3R-MoS2 [R3m]
functional: vdW-DF-C09
cell volume V (hexagonal axes, Z = 3): 156.0 Å³
volume per atom: 17.33 Å³

monoclinic InGaB2As3Sb [Cm]
functional: PET-OMAD-S (machine-learned potential)
cell volume V: 318.9 Å³
number of formula units Z: 2

orthorhombic Ti3MoIr2 [Cmmm]
functional: PET-MAD-S 1.6 (machine-learned potential)
cell volume V: 181.6 Å³
number of formula units Z: 2

Heusler Co2HfGa
functional: r2SCAN
unit cell volume (Z = 4): 218.2 Å³

cubic C [Fd-3m]
functional: PBEsol
volume of the conventional unit cell (8 atoms): 45.88 Å³

tetragonal AgCuSe [P4/nmm]
functional: PET-OMAD-S (machine-learned potential)
unit cell volume (6 atoms): 100.9 Å³

trigonal Al8P3Sb5 [P3m1]
functional: r2SCAN
unit-cell volume: 414.8 Å³
number of formula units Z: 1
volume per atom: 25.93 Å³

CrAlB3 [Cm]
functional: PET-OMat-S (machine-learned potential)
unit cell volume: 91.25 Å³
number of atoms in the cell: 10